Calculated properties

Rb₂CuCo₃F₁₂ in #2
functional: r2SCAN+U
F 2p electron count per atom (filled states): 5.7
F 2p-band center vs. VBM (occupied states): -4.14 eV